Calculated properties

RbBe2BO3F2 (space group R32), on the lattice of KBe2BO3F2 by AM05 (remark: doubtful) → directional harmonic mean hole mass ⟨1/m$_{h}$*⟩⁻¹ 2.524 mₑ